La2PTe (R-3m, No. 166) by r2SCAN+rVV10 → modulus of rigidity (G) 38.5 GPa, elastic modulus 97.2 GPa, Poisson's ratio 0.26, density 5.94 g cm⁻³, bulk modulus 68.7 GPa, universal anisotropy 1.5
Li2HgGeO4 (Pmn21) by r²SCAN → modulus of rigidity (G) 36 GPa, elastic modulus 93 GPa
Au4AgLa5 (P4/mmm, No. 123) by r²SCAN → modulus of rigidity (G) 19.3 GPa, elastic modulus 52.9 GPa, Poisson's ratio 0.37, density 9.76 g cm⁻³, bulk modulus 67.5 GPa, universal anisotropy 0.00
PbCu2(TeO3)2Cl2 (P21) by r²SCAN → modulus of rigidity (G) 23.2 GPa, elastic modulus 59.7 GPa, Poisson's ratio 0.29, density 5.73 g cm⁻³, bulk modulus 46.8 GPa, universal anisotropy 1.0
Sn3Mg5 (Cmmm, No. 65) by r²SCAN → modulus of rigidity (G) 12.0 GPa, elastic modulus 32.7 GPa, Poisson's ratio 0.37, density 4.21 g cm⁻³, bulk modulus 39.3 GPa, universal anisotropy 4.6
Co4LuB4 (P4_2/nmc, No. 137) by r²SCAN → modulus of rigidity (G) 116 GPa, elastic modulus 300 GPa, Poisson's ratio 0.29, density 8.91 g cm⁻³, bulk modulus 243 GPa, universal anisotropy 0.80
GaPdRhZr (I-4m2, No. 119) by r²SCAN → modulus of rigidity (G) 48.9 GPa, elastic modulus 134 GPa, Poisson's ratio 0.38, density 9.69 g cm⁻³, bulk modulus 179 GPa, universal anisotropy 4.9
Ti3PtC2 (P63/mmc) by r²SCAN → modulus of rigidity (G) 98 GPa, elastic modulus 256 GPa
FeNi4Pt4 (I4/mmm) by r²SCAN → modulus of rigidity (G) 103 GPa, elastic modulus 268 GPa, Poisson's ratio 0.31, density 15.2 g cm⁻³, bulk modulus 234 GPa, universal anisotropy 0.49
As2P (C2/m, No. 12) by r2SCAN+rVV10 → modulus of rigidity (G) 15.6 GPa, elastic modulus 38.3 GPa, Poisson's ratio 0.23, density 3.90 g cm⁻³, bulk modulus 16.0 GPa, universal anisotropy 6.9
Ir2Ba3H12 (P-3m1, No. 164) by r²SCAN → modulus of rigidity (G) 16.6 GPa, elastic modulus 43.2 GPa, Poisson's ratio 0.30, density 5.81 g cm⁻³, bulk modulus 36.6 GPa, universal anisotropy 0.52
ReZr16Pb15O48 (Cm, No. 8) by r²SCAN → modulus of rigidity (G) 55 GPa, elastic modulus 141 GPa
Cu3TiTa3O11 (Cc) by r2SCAN+U → modulus of rigidity (G) 70 GPa, elastic modulus 189 GPa
Ru2CuBa3O9 (P2_1/m, No. 11) by r²SCAN → modulus of rigidity (G) 50.0 GPa, elastic modulus 130 GPa, Poisson's ratio 0.30, density 6.64 g cm⁻³, bulk modulus 108 GPa, universal anisotropy 0.45
C12H16BN6NaS3 (P-1, No. 2) by r2SCAN+rVV10 → modulus of rigidity (G) 6.5 GPa, elastic modulus 16.7 GPa, Poisson's ratio 0.28, density 1.51 g cm⁻³, bulk modulus 12.2 GPa, universal anisotropy 2.4
TlAgZn2As2S6 (I222) by r²SCAN → modulus of rigidity (G) 17 GPa, elastic modulus 45 GPa
BiCa3Te4 (I4/mmm, No. 139) by r2SCAN+rVV10 → modulus of rigidity (G) 21.4 GPa, elastic modulus 55.4 GPa, Poisson's ratio 0.29, density 5.33 g cm⁻³, bulk modulus 44.5 GPa, universal anisotropy 1.9
PdCuF4 (Pc, No. 7) by r²SCAN → modulus of rigidity (G) 23.9 GPa, elastic modulus 65.3 GPa, Poisson's ratio 0.37, density 5.40 g cm⁻³, bulk modulus 78.5 GPa, universal anisotropy 1.7
Lu4GeMo3O14 (R3, No. 146) by r2SCAN+U → modulus of rigidity (G) 97 GPa, elastic modulus 248 GPa
NiNb3C (Cmcm, No. 63) by r²SCAN → modulus of rigidity (G) 95.3 GPa, elastic modulus 251 GPa, Poisson's ratio 0.31, density 8.20 g cm⁻³, bulk modulus 224 GPa, universal anisotropy 0.27
Cr2MnO8 (P-3, No. 147) by r2SCAN+U+rVV10 → modulus of rigidity (G) 28.3 GPa, elastic modulus 65.0 GPa, Poisson's ratio 0.15, density 3.36 g cm⁻³, bulk modulus 30.3 GPa, universal anisotropy 1.8
Ce2BaO4 (Pnma, No. 62) by r2SCAN+U → modulus of rigidity (G) 45.6 GPa, elastic modulus 118 GPa, Poisson's ratio 0.30, density 6.54 g cm⁻³, bulk modulus 93.6 GPa, universal anisotropy 0.20
NiFe7 (I4/mmm, No. 139) by r²SCAN → modulus of rigidity (G) 87.5 GPa, elastic modulus 227 GPa, Poisson's ratio 0.30, density 8.03 g cm⁻³, bulk modulus 189 GPa, universal anisotropy 0.62
Na3FeO3 (Cc) by r2SCAN+U → modulus of rigidity (G) 28.5 GPa, elastic modulus 73.9 GPa, Poisson's ratio 0.30, density 3.00 g cm⁻³, bulk modulus 59.6 GPa, universal anisotropy 0.32
BiLa4Sb2Te (P2/m, No. 10) by r2SCAN+rVV10 → modulus of rigidity (G) 32.4 GPa, elastic modulus 81.8 GPa, Poisson's ratio 0.26, density 6.75 g cm⁻³, bulk modulus 57.5 GPa, universal anisotropy 1.9
TiNi2Si (P6_3/mmc, No. 194) by r²SCAN → modulus of rigidity (G) 105 GPa, elastic modulus 267 GPa, Poisson's ratio 0.28, density 6.50 g cm⁻³, bulk modulus 200 GPa, universal anisotropy 0.14
Pd2PtAg (Cmmm) by r²SCAN → modulus of rigidity (G) 59.7 GPa, elastic modulus 162 GPa, Poisson's ratio 0.35, density 13.9 g cm⁻³, bulk modulus 185 GPa, universal anisotropy 0.95
thorium nitride bromide (P4/nmm, No. 129) by r2SCAN+rVV10 → modulus of rigidity (G) 40.0 GPa, elastic modulus 98.1 GPa, Poisson's ratio 0.23, density 8.52 g cm⁻³, bulk modulus 41.7 GPa, universal anisotropy 3.7
Cs3P7 (P4_1, No. 76) by r2SCAN+rVV10 → modulus of rigidity (G) 5.7 GPa, elastic modulus 15.1 GPa, Poisson's ratio 0.32, density 3.02 g cm⁻³, bulk modulus 13.9 GPa, universal anisotropy 0.39
Ba8Sb4H2O (I4/mmm, No. 139) by r²SCAN → modulus of rigidity (G) 22 GPa, elastic modulus 54 GPa
C10H10N8Ni (P-1, No. 2) by r2SCAN+rVV10 → modulus of rigidity (G) 4.8 GPa, elastic modulus 12.8 GPa, Poisson's ratio 0.33, density 1.68 g cm⁻³, bulk modulus 11.5 GPa, universal anisotropy 3.6
SrNaSb (F-43m, No. 216) by r2SCAN+rVV10 → modulus of rigidity (G) 15 GPa, elastic modulus 38 GPa